1. cubic SrHg (100) on a wurtzite-stannite Cu2MgSiSe4 (010) substrate: r2SCAN+rVV10 minimum interfacial distance 2.85 Å, interface dipole (ID) -1.27 eV
2. cubic ZrB12 (110) on a cubic GaSb (110) substrate: r2SCAN+rVV10 minimum interfacial distance 2.12 Å, interface dipole (ID) 0.21 eV